DFT-r2SCAN run on CuPdTa (space group P6̄m2, No. 187) finished: ρλ product along the least favorable axis = 9.11 ×10⁻¹⁶ Ω m²
DFT-r2SCAN run on Sr2Pd3CuZn4 (space group P-4m2) finished: ρλ product along the least favorable axis = 27.7 ×10⁻¹⁶ Ω m²
DFT-r2SCAN run on Mg3Zn7Al2 (space group R-3m) finished: ρλ product along the least favorable axis = 15.1 ×10⁻¹⁶ Ω m²
DFT-r2SCAN run on AlIn₃La₂ (space group Fmmm, No. 69) finished: ρλ product along the least favorable axis = 25.8 ×10⁻¹⁶ Ω m²
DFT-r2SCAN run on ZnAuIr (space group P4/nmm, No. 129) finished: ρλ product along the least favorable axis = 21.5 ×10⁻¹⁶ Ω m²
DFT-r2SCAN run on CaAu2Ge (space group Cmcm) finished: ρλ product along the least favorable axis = 33.6 ×10⁻¹⁶ Ω m²
DFT-r2SCAN run on Pd₈Mg₂Sb (space group C2/m, No. 12) finished: ρλ product along the least favorable axis = 19.2 ×10⁻¹⁶ Ω m²
DFT-r2SCAN run on Yb2CuGe6 (space group C2/m) finished: ρλ product along the least favorable axis = 39.8 ×10⁻¹⁶ Ω m²
DFT-r2SCAN run on BiSnLa₆ (space group P4/mmm, No. 123) finished: ρλ product along the least favorable axis = 14.5 ×10⁻¹⁶ Ω m²
DFT-r2SCAN run on GaPd₅Mn₂ (space group Pbam, No. 55) finished: ρλ product along the least favorable axis = 19.0 ×10⁻¹⁶ Ω m², spin polarization of the current = 63 %
r2SCAN+U run on La4MgMn3O12 (space group P-1) finished: ρλ product along the least favorable axis = 125 ×10⁻¹⁶ Ω m², spin polarization of the current = 100 %
DFT-r2SCAN run on Rh₆LaSi₃Sb (space group P6̄m2, No. 187) finished: ρλ product along the least favorable axis = 23.7 ×10⁻¹⁶ Ω m²
DFT-r2SCAN run on NiCo₄ (space group I4/m, No. 87) finished: ρλ product along the least favorable axis = 7.31 ×10⁻¹⁶ Ω m², spin polarization of the current = 58 %
DFT-r2SCAN run on Pt₂BaGe (space group Pnma, No. 62) finished: ρλ product along the least favorable axis = 53.7 ×10⁻¹⁶ Ω m²
DFT-r2SCAN run on Ga₂RuSc₆ (space group P6̄2m, No. 189) finished: ρλ product along the least favorable axis = 61.3 ×10⁻¹⁶ Ω m², spin polarization of the current = -16 %
DFT-r2SCAN run on Ru₄Sc₅Y (space group P4/mmm, No. 123) finished: ρλ product along the least favorable axis = 13.1 ×10⁻¹⁶ Ω m²